First-principles data

Task: estimate the PBEsol result for GaAl2P2Sb (I-4m2) (remark: without LO-TO splitting).
Answer: highest optical phonon frequency at Γ 412 cm^-1

Q: What does r2SCAN give for intermetallic Fe15Co (Pm-3m) (remark: without LO-TO splitting)?
A: The highest optical phonon frequency at Γ is 307 cm^-1.